Simulation summary

| crystal | space group | case | functional | remark | result |
|---|---|---|---|---|---|
| Cd4SnTe5 | I4/mmm | - | PBEsol | - | lowest optical phonon frequency at Γ (imaginary shown as negative) 24.94 cm⁻¹ |
| Li2TiCrS4 | P2/m | - | PBEsol | - | lowest optical phonon frequency at Γ (imaginary shown as negative) 27.43 cm⁻¹ |
| PbSnS3 | C2/m | on the lattice of BaSnS3 | HSEsol | - | lowest optical phonon frequency at Γ (imaginary shown as negative) -47.94 cm⁻¹ |
| C40 titanium disilicide | - | - | PET-MAD-S 1.6 (machine-learned potential) | - | lowest optical phonon frequency at Γ (imaginary shown as negative) 148.3 cm⁻¹ |
| SrLaO4 | Cm | +2.25% biaxial strain in the (100) plane | HSE06 | - | lowest optical phonon frequency at Γ (imaginary shown as negative) -221.1 cm⁻¹ |
| Hf3ZrIn3 | P6_3/m | - | PBEsol | - | lowest optical phonon frequency at Γ (imaginary shown as negative) 69.49 cm⁻¹ |
| SrSbH | R3m | - | PBEsol+D3 | - | lowest optical phonon frequency at Γ (imaginary shown as negative) 109.0 cm⁻¹ |
| Hf3TiSn2 | Fmm2 | - | PBEsol | - | lowest optical phonon frequency at Γ (imaginary shown as negative) 40.38 cm⁻¹ |
| Mg5ZnS2Se2Te2 | P1 | - | r2SCAN | - | lowest optical phonon frequency at Γ (imaginary shown as negative) 52.68 cm⁻¹ |
| Cd2Zn2S3Se | P3m1 | on the lattice of Mg2Zn2S3Se | PBEsol | - | lowest optical phonon frequency at Γ (imaginary shown as negative) 27.76 cm⁻¹ |
| LuScCu2O4 | P-3m1 | - | MACE-MPA-0+D3(BJ) (machine-learned potential) | - | lowest optical phonon frequency at Γ (imaginary shown as negative) 26.48 cm⁻¹ |
| InSbSeTe2 | C2/m | +2% uniaxial strain along [010] | r2SCAN+D3(BJ) | - | lowest optical phonon frequency at Γ (imaginary shown as negative) 38.91 cm⁻¹ |
| CoAl4 | R-3m | - | PBEsol | - | lowest optical phonon frequency at Γ (imaginary shown as negative) 92.27 cm⁻¹ |
| CsZn4P3 | P4/mmm | +2.4% uniaxial strain along [001] | PBEsol | doubtful: the smearing may have much effect on the result | lowest optical phonon frequency at Γ (imaginary shown as negative) -68.87 cm⁻¹ |
| LiO8 | F222 | - | SevenNet-l3i5 (machine-learned potential) | - | lowest optical phonon frequency at Γ (imaginary shown as negative) -167.5 cm⁻¹ |
| Al3PSb2 | I-4m2 | - | r2SCAN | - | lowest optical phonon frequency at Γ (imaginary shown as negative) 66.53 cm⁻¹; average lattice thermal conductivity at 300 K 32.91 W/(m·K); phonon thermal conductivity perpendicular to the c-axis at 300 K 36.33 W/(m·K); directionally averaged lattice thermal conductivity at 300 K without isotope scattering 33.70 W/(m·K) |
| Sr2Sc2O5 | C2/m | - | HSE06 | - | lowest optical phonon frequency at Γ (imaginary shown as negative) 104.8 cm⁻¹ |
| AlB2-type zirconium diboride | P6/mmm | +4.5% shear strain between [11-20] and [1-100] | SOGGA | - | lowest optical phonon frequency at Γ (imaginary shown as negative) 450.1 cm⁻¹ |
| ordered In0.25Ga0.75P | P3m1 | - | r2SCAN | - | lowest optical phonon frequency at Γ (imaginary shown as negative) 54.13 cm⁻¹; average lattice thermal conductivity at 300 K 46.77 W/(m·K); phonon thermal conductivity perpendicular to the c-axis at 300 K 51.74 W/(m·K); directionally averaged lattice thermal conductivity at 300 K without isotope scattering 48.77 W/(m·K) |
| La2FeCoO6 | R-3 | - | SevenNet-l3i5 (machine-learned potential) | - | lowest optical phonon frequency at Γ (imaginary shown as negative) 45.90 cm⁻¹ |
| Fe6AlGe | P4/mmm | - | PET-OMat-S (machine-learned potential) | - | lowest optical phonon frequency at Γ (imaginary shown as negative) 150.2 cm⁻¹ |
| Sr3Sc2O6 | I4/mmm | +2.4% biaxial strain in the (001) plane, other dimensions held | r2SCAN | - | lowest optical phonon frequency at Γ (imaginary shown as negative) 50.20 cm⁻¹; direction-averaged optical dielectric constant 3.699; directionally averaged long-wavelength refractive index 1.923; Δn (ne − no) -0.008 |
| ordered Mg0.5Zn0.5Se0.25Te0.75 | P-4m2 | on the lattice of Cd2Zn2SeTe3 | PBEsol | - | lowest optical phonon frequency at Γ (imaginary shown as negative) 39.42 cm⁻¹ |
| Sr2CdO3 | I4/mmm | - | AM05 | - | lowest optical phonon frequency at Γ (imaginary shown as negative) 18.26 cm⁻¹ |
| Pt5Ag | Cmmm | - | MACE-MPA-0 (machine-learned potential) | - | lowest optical phonon frequency at Γ (imaginary shown as negative) 83.01 cm⁻¹ |
| Ag3As11 | Cm | +2% biaxial strain in the (001) plane, other dimensions held | r2SCAN | - | lowest optical phonon frequency at Γ (imaginary shown as negative) 36.24 cm⁻¹ |
| PdAl | P213 | +0.75% shear strain between [110] and [001] | PBEsol | - | lowest optical phonon frequency at Γ (imaginary shown as negative) 130.9 cm⁻¹ |
| RbLiHgTe2 | I-4m2 | - | PBEsol | - | lowest optical phonon frequency at Γ (imaginary shown as negative) 45.24 cm⁻¹ |
| Sr2PtAu | Amm2 | - | PBEsol | - | lowest optical phonon frequency at Γ (imaginary shown as negative) 63.99 cm⁻¹ |
| Ni5AlAs | P4/mmm | - | PBEsol | - | lowest optical phonon frequency at Γ (imaginary shown as negative) 154.4 cm⁻¹; phonon contribution to the basal-plane electrical resistivity at 300 K 13.88 uOhm cm; c-axis electron-phonon resistivity at 300 K 8.577 uOhm cm; electron-phonon coupling parameter 0.075; electronic MFP λe (T = 300 K) 28.91 nm |
| TaCoNi | Cmcm | - | MACE-MPA-0 (machine-learned potential) | - | lowest optical phonon frequency at Γ (imaginary shown as negative) 101.5 cm⁻¹ |
| AuAlSiSe4 | I-4 | - | PBEsol | - | lowest optical phonon frequency at Γ (imaginary shown as negative) 37.05 cm⁻¹; direction-averaged optical dielectric constant 9.071; directionally averaged long-wavelength refractive index 3.012 |